- Ag6TeF12 [R-3]: DFT-r2SCAN magnetisation 0.079 T, spin polarisation at Fermi level -99 %
- ZrTa3Ru4 [Pmmm]: DFT-r2SCAN magnetisation 0.12 T, spin polarisation at Fermi level 31 %